DFT results

Task: estimate the r2SCAN + SOC result for conduction electrons in tetragonal AgHg2AlSe4 in I-42m, #121 (remark: The undoped crystal's own electrons and holes change the coefficient by 10 μV/K or more up to 10¹⁸ per cm³ at 600 K and up to 10¹⁸ at 900 K, and the second set's often at heavier doping and lower temperature too. Those values hang on the gap, and on giving electrons and holes the same relaxation time. r2SCAN usually makes a gap too narrow. HSE06 gives these bands a gap of 0.93 eV).
Answer: maximum PF/τ at room temperature 0.94 ×10¹⁰ W/(m K² s), maximum PF/τ at 600 K 2.6 ×10¹⁰ W/(m K² s) and maximum PF/τ at 900 K 5.0 ×10¹⁰ W/(m K² s)